DFT results

compound  symmetry  method  remark  total spin moment [μB per formula unit]
Pd8Pt7TiF48  R-3  r2SCAN0  the magnetic order is undecided  16.0